{"formula": "Tl2Cr2O7", "sg": "#88", "xc": "r2SCAN+U", "unit cell volume [Å³]": 495.9, "number of formula units Z": 4}
{"formula": "ScGaIn6Al2N10", "sg": "#5", "xc": "r2SCAN+D3(BJ)+SOC", "volume of the conventional unit cell [Å³]": 549.5, "number of formula units Z": 2}
{"formula": "Pb3CdSTe3", "sg": "#38", "xc": "GGA-PBEsol", "volume of the unit cell (16 atoms) [Å³]": 503.1, "volume per atom [Å³]": 31.45}
{"formula": "Cu2Ge2Te3", "sg": "#146", "xc": "r2SCAN+rVV10", "cell volume (hexagonal axes, 42 atoms) [Å³]": 1090}
{"formula": "BaSr2Pb3Se4S2", "sg": "C2", "xc": "HSE", "cell volume [Å³]": 723.7, "number of atoms in the cell": 24, "volume per atom [Å³]": 30.16}
{"formula": "Sc2ZrO5", "sg": "#14", "xc": "r²SCAN", "cell volume V (64 atoms) [Å³]": 750.7}
{"formula": "TaWCo6", "sg": "P4/mmm", "xc": "vdW-DF3-opt2", "unit cell volume (Z = 1) [Å³]": 91.89}
{"formula": "ZnSiSe3", "sg": "#122", "xc": "r2SCAN+rVV10", "unit cell volume (Z = 8) [Å³]": 952.4, "volume per atom [Å³]": 23.81}